Simulation summary

- La2Mg16Rh [No. 160]: DFT (r2SCAN) calculated band gap 0.00 eV
- Pd3AuSn2Sb6 [R-3], (0001) surface, 11.3 Å film: hybrid DFT (HSE06) calculated band gap 0.00 eV
- YPtCrO6 [No. 163]: hybrid DFT (HSE06) calculated band gap 0.65 eV
- EuF3 [Pnma]: HSEsol calculated band gap 5.06 eV
- ZnBe2Te3 [No. 119]: hybrid DFT (HSE06) calculated band gap 2.66 eV
- GeSi4 [No. 141], (101)-oriented surface, 11.5 Å film, hydrogen-capped: hybrid DFT (HSE06) calculated band gap 1.65 eV [experiment: Si0.8Ge0.2 (alloy, amorphous): optical gap = 1.62 eV (film, hydrogenated (a-Si1-xGex:H), glow discharge)]
- Mg2GeSe4 [No. 227]: hybrid DFT (HSE06) calculated band gap 0.19 eV [experiment: Mg2GeSe4 (orthorhombic, Pnma): band gap = 2.02 eV (single crystal)]
- La8RuPd2C [P2/m]: DFT (r2SCAN) calculated band gap 0.00 eV
- GeSi3O8 [P3221], start: HSE06: G0W0@HSE06 with spin-orbit coupling calculated band gap 9.30 eV
- BaSrHfSnO6 [F-43m]: DD-RSH-CAM with spin-orbit coupling calculated band gap 7.09 eV
- Ba2Au2Zn3 [No. 12]: DFT (r2SCAN) calculated band gap 0.00 eV
- Mg6CoMnO8 [No. 123]: hybrid DFT (HSE06) calculated band gap 3.61 eV